DFT results

formula, symmetry, theory, remark, net moment [μB/formula unit]
orthorhombic Ba3O, Cmme, LDA, -, 0.00
orthorhombic CrNbSc2C3, Cmcm, r²SCAN, -, 0.00
Er2SnI2, R-3m, HSE06+D3, 4f moments left out, 0.00
pyrochlore Hf2Nd2O7, -, PBE, other calculations of this phase find no net moment, 6.00
orthorhombic LiH2SeI, Pmma, r2SCAN+D4, -, 0.00
orthorhombic Ti3HfN4, Cmmm, r²SCAN, -, 0.00
CsNa4Br5, I4mm, r2SCAN+rVV10, -, 0.00
rhombohedral Pt2Pd2Ru, R-3m, r²SCAN, -, 0.00
orthorhombic Ni4La3P4, Immm, r²SCAN, -, 0.00
rhombohedral GaCeO3, R-3c, PBEsol, other calculations of this phase find no net moment, 1.0
Hf4MnBi2, I4/mcm, r²SCAN, -, 0.00
EuAg3Au2, Cmmm, PBE, another spin order may be lower, 7.08